Calculated properties

1. Li2Na2Se4Zr (space group C2/m): r²SCAN electron DOS mass mde 1.3 m_e, Nc at room temperature 3.8e+19 per cm³, energy difference between the first and second conduction bands 1.16 eV, mh* 0.71 m_e, hole density-of-states effective mass 2.1 m_e, effective density of states in the valence band at room temperature 7.6e+19 per cm³
2. Cs3Sm3NpS8 (space group R-3m): r2SCAN+rVV10 electron DOS mass mde 6.3 m_e, Nc at room temperature 3.9e+20 per cm³, CB1–CB2 separation within the CBM spin channel 0.06 eV, mh* 7.4 m_e, hole density-of-states effective mass 5.5 m_e, effective density of states in the valence band at room temperature 3.2e+20 per cm³
3. Ca2NBr (space group R-3m): r²SCAN electron DOS mass mde 1.5 m_e, Nc at room temperature 4.4e+19 per cm³, energy difference between the first and second conduction bands 1.37 eV, mh* 6.1 m_e, hole density-of-states effective mass 21 m_e, effective density of states in the valence band at room temperature 2.4e+21 per cm³
4. H4MgN12P6 (space group Cmce): r²SCAN electron DOS mass mde 0.67 m_e, Nc at room temperature 1.4e+19 per cm³, energy difference between the first and second conduction bands 0.13 eV, mh* 2.2 m_e, hole density-of-states effective mass 3.9 m_e, effective density of states in the valence band at room temperature 2e+20 per cm³
5. BrFRb2 (space group P4/nmm): r2SCAN+rVV10 electron DOS mass mde 0.46 m_e, Nc at room temperature 7.7e+18 per cm³, energy difference between the first and second conduction bands 1.20 eV, mh* 5.6 m_e, hole density-of-states effective mass 14 m_e, effective density of states in the valence band at room temperature 1.4e+21 per cm³
6. C10H14O4Pd (space group P2_1/c): r2SCAN+rVV10 electron DOS mass mde 17 m_e, Nc at room temperature 1.7e+21 per cm³, energy difference between the first and second conduction bands 0.00 eV, mh* 2.8 m_e, hole density-of-states effective mass 10 m_e, effective density of states in the valence band at room temperature 8.2e+20 per cm³
7. AgPaS4V (space group Imma): r²SCAN electron DOS mass mde 3.9 m_e, Nc at room temperature 1.9e+20 per cm³, CB1–CB2 separation within the CBM spin channel 0.03 eV, mh* 2.8 m_e, hole density-of-states effective mass 3.3 m_e, effective density of states in the valence band at room temperature 1.5e+20 per cm³
8. Cl2HLa (space group P6_3/mmc): r2SCAN+rVV10 electron DOS mass mde 5.1 m_e, Nc at room temperature 2.9e+20 per cm³, energy difference between the first and second conduction bands 0.00 eV, mh* 4.7 m_e, hole density-of-states effective mass 12 m_e, effective density of states in the valence band at room temperature 1.1e+21 per cm³
9. CsTl (space group Fddd): r²SCAN electron DOS mass mde 0.80 m_e, Nc at room temperature 1.8e+19 per cm³, energy difference between the first and second conduction bands 0.00 eV, mh* 1.4 m_e, hole density-of-states effective mass 2.5 m_e, effective density of states in the valence band at room temperature 9.9e+19 per cm³
10. C10H8CdClN3S (space group P-1): r2SCAN+rVV10 electron DOS mass mde 3.8 m_e, Nc at room temperature 1.9e+20 per cm³, energy difference between the first and second conduction bands 0.60 eV, mh* 8.4 m_e, hole density-of-states effective mass 9.6 m_e, effective density of states in the valence band at room temperature 7.4e+20 per cm³
11. BrCrPo (space group P3m1): r2SCAN+rVV10 electron DOS mass mde 1.4 m_e, Nc at room temperature 4.2e+19 per cm³, CB1–CB2 separation within the CBM spin channel 0.46 eV, absolute energy difference between the majority- and minority-spin conduction band edges 1.29 eV, mh* 0.63 m_e, hole density-of-states effective mass 1.0 m_e
12. F6K2Th (space group P-62m): r²SCAN electron DOS mass mde 4.6 m_e, Nc at room temperature 2.5e+20 per cm³, energy difference between the first and second conduction bands 0.40 eV, mh* 8.4 m_e, hole density-of-states effective mass 19 m_e, effective density of states in the valence band at room temperature 2.2e+21 per cm³